First-principles data

| Formula | Symmetry | Theory | Remark | net moment m per formula unit [Bohr magnetons] |
|---|---|---|---|---|
| Mn$_2$Ge$_4$SeTe$_5$ | C2/m, monoclinic | PBEsol | not the ground state | 9.70 |
| Ir$_2$BeB$_2$ | P6$_3$/mmc, hexagonal | r2SCAN | - | 0.00 |